{"compound": "Ba2Si", "space_group": "Pnma, #62", "method": "r2SCAN+rVV10", "unit cell volume (Z = 4) [Å³]": 453.0}
{"compound": "KLiAg2I4", "space_group": "I222", "method": "r2SCAN+rVV10", "unit cell volume (16 atoms) [Å³]": 540.5}
{"compound": "beta-MgCl2", "method": "PBE+D3(BJ)", "unit cell volume [Å³]": 66.19, "number of atoms in the cell": 3}
{"compound": "H2SO4", "space_group": "C2/c", "method": "r2SCAN+rVV10", "unit cell volume [Å³]": 290.4, "number of atoms in the cell": 28}
{"compound": "NbVCSi", "space_group": "P4/mmm", "method": "MACE-MPA-0 (machine-learned potential)", "unit cell volume (4 atoms) [Å³]": 50.44}
{"compound": "CsPt2As3", "space_group": "R-3m, #166", "method": "DFT (r2SCAN)", "unit cell volume (hexagonal axes) [Å³]": 1108, "number of formula units Z": 6, "volume per atom [Å³]": 30.78}
{"compound": "LaB6", "space_group": "Pm-3m, #221", "method": "DFT-PBE", "unit cell volume [Å³]": 71.75, "number of formula units Z": 1}
{"compound": "ordered KTe0.5S1.5", "space_group": "Cc, #9", "method": "HSEsol", "unit cell volume [Å³]": 734.2, "number of atoms in the cell": 24}
{"compound": "NbTa7Mo", "space_group": "Imm2", "method": "SevenNet-l3i5 (machine-learned potential)", "unit cell volume (18 atoms) [Å³]": 324.4, "volume per atom [Å³]": 18.02}
{"compound": "rock-salt SnTe", "space_group": "Fm-3m", "method": "PET-OMATPES (a learned potential that was trained on r2SCAN), at its own relaxed structure and not DFT's", "unit cell volume (8 atoms) [Å³]": 258.9}
{"compound": "Ta3Ti2CN4", "space_group": "P3m1", "method": "DFT (r2SCAN)", "unit cell volume [Å³]": 105.7, "number of atoms in the cell": 10}
{"compound": "Ag2Au5Sb", "space_group": "Cmmm", "method": "DFT (r2SCAN)", "unit cell volume (32 atoms) [Å³]": 589.4, "volume per atom [Å³]": 18.42}
{"compound": "ordered ZrSi0.5Ge0.5O4", "space_group": "Imm2, #44", "method": "SevenNet-0+D3(BJ) (machine-learned potential)", "unit cell volume (24 atoms) [Å³]": 261.1, "volume per atom [Å³]": 10.88}
{"compound": "rocksalt NbC", "space_group": "Fm-3m, #225", "method": "DFT (r2SCAN)", "unit cell volume (Z = 4) [Å³]": 90.00}
{"compound": "La2BCl", "space_group": "R-3m, #166", "method": "MACE-MPA-0 (machine-learned potential)", "unit cell volume (hexagonal axes) [Å³]": 310.1, "number of atoms in the cell": 12, "volume per atom [Å³]": 25.84}
{"compound": "LaInBi", "space_group": "P4/nmm, #129", "method": "r2SCAN+rVV10", "unit cell volume [Å³]": 582.1, "number of formula units Z": 6}